Calculated properties

Formula & Symmetry & System & Method & Sommerfeld coefficient γ [mJ/(mol K²)] \\
\hline
Mo$_2$V$_2$C$_3$ & R3m & under 8 GPa & PBEsol+DMFT & 11.228 \\
Ti$_3$Te$_2$Se & R32 & - & PBEsol+DMFT & 3.174 \\